Computed values

According to DFT-PBEsol, Ge3C (R3m, no. 160) has a unit cell volume (hexagonal axes) of 206.1 Å³, a number of atoms in the cell of 12 and a volume per atom of 17.17 Å³. At the PET-OMat-S+D3(BJ) (machine-learned potential) level, NaHg2AlS4 (I-42m, no. 121) shows a unit cell volume (16 atoms) of 382.0 Å³. At the optB88-vdW level, Li2MgSiSe3S (P1, no. 1) shows a conventional cell volume of 187.1 Å³ and a number of atoms in the cell of 8. According to SevenNet-l3i5 (machine-learned potential), Au4InAg (R3, no. 146) has a volume of the conventional unit cell (hexagonal axes, Z = 3) of 337.0 Å³ and a volume per atom of 18.72 Å³. According to MACE-MPA-0+D3(BJ) (machine-learned potential), K3GaSe3 (P21/c, no. 14) has a volume of the conventional unit cell of 843.9 Å³ and a number of atoms in the cell of 28. According to DFT-r2SCAN, Ba2ScIrO6 (Fm-3m, no. 225) has a cell volume (Z = 4) of 540.0 Å³. At the DFT-r2SCAN level, Fe4Pt (R-3m, no. 166) shows a unit-cell volume (hexagonal axes, 15 atoms) of 191.1 Å³. At the r²SCAN+U level, In2VF4 (Pbam, no. 55) shows a cell volume V (Z = 2) of 253.0 Å³ and a volume per atom of 18.07 Å³.